- LaMg2InGe (I4mm): DFT-r2SCAN absorptive part of the interband relative permittivity at 3 eV 14, absorptive part of the interband relative permittivity at 5 eV 7.9
- Ba2RhGa2 (C2/m): DFT-r2SCAN absorptive part of the interband relative permittivity at 0.5 eV 64, absorptive part of the interband relative permittivity at 0.75 eV 40, absorptive part of the interband relative permittivity at 1 eV 27, absorptive part of the interband relative permittivity at 1.25 eV 23, absorptive part of the interband relative permittivity at 1.5 eV 20, absorptive part of the interband relative permittivity at 2 eV 14
- Ru2Rh9Pt (P4/mmm): DFT-r2SCAN absorptive part of the interband relative permittivity at 3 eV 17, absorptive part of the interband relative permittivity at 5 eV 4.0
- HoNiSi2 (Cmcm): DFT-r2SCAN absorptive part of the interband relative permittivity at 3 eV 14, absorptive part of the interband relative permittivity at 5 eV 9.5
- SrPdGa2 (R-3m): DFT-r2SCAN absorptive part of the interband relative permittivity at 3 eV 5.8, absorptive part of the interband relative permittivity at 5 eV 5.3
- ZrTiCu4 (P4/mmm): DFT-r2SCAN absorptive part of the interband relative permittivity at 3 eV 13, absorptive part of the interband relative permittivity at 5 eV 11
- CaLa5Au6 (Immm): DFT-r2SCAN absorptive part of the interband relative permittivity at 0.5 eV 62, absorptive part of the interband relative permittivity at 0.75 eV 36, absorptive part of the interband relative permittivity at 1 eV 25, absorptive part of the interband relative permittivity at 1.25 eV 16, absorptive part of the interband relative permittivity at 1.5 eV 13, absorptive part of the interband relative permittivity at 2 eV 15
- Cu3Ag3Zn2 (Amm2): DFT-r2SCAN absorptive part of the interband relative permittivity at 3 eV 5.3, absorptive part of the interband relative permittivity at 5 eV 4.1
- CaSnBi (Cmcm): r2SCAN+rVV10 absorptive part of the interband relative permittivity at 3 eV 6.9, absorptive part of the interband relative permittivity at 5 eV 5.4
- Mg4InSn3 (Pmmm): DFT-r2SCAN absorptive part of the interband relative permittivity at 3 eV 15, absorptive part of the interband relative permittivity at 5 eV 2.0
- Mg3PdGa12 (P4/mmm): DFT-r2SCAN absorptive part of the interband relative permittivity at 3 eV 9.6, absorptive part of the interband relative permittivity at 5 eV 3.2
- CaMg2Au4 (Immm): DFT-r2SCAN absorptive part of the interband relative permittivity at 0.5 eV 77, absorptive part of the interband relative permittivity at 0.75 eV 56, absorptive part of the interband relative permittivity at 1 eV 39, absorptive part of the interband relative permittivity at 1.25 eV 27, absorptive part of the interband relative permittivity at 1.5 eV 26, absorptive part of the interband relative permittivity at 2 eV 11
- La4PdGa12 (Im-3m): DFT-r2SCAN absorptive part of the interband relative permittivity at 3 eV 12, absorptive part of the interband relative permittivity at 5 eV 8.1
- Zr3Ni2Cu4 (P-62m): DFT-r2SCAN absorptive part of the interband relative permittivity at 3 eV 14, absorptive part of the interband relative permittivity at 5 eV 7.0
- Mg3Pt3In2 (P63/mcm): DFT-r2SCAN absorptive part of the interband relative permittivity at 3 eV 7.8, absorptive part of the interband relative permittivity at 5 eV 4.6
- ScMgAu2Al2 (P-3m1): DFT-r2SCAN absorptive part of the interband relative permittivity at 3 eV 14, absorptive part of the interband relative permittivity at 5 eV 7.0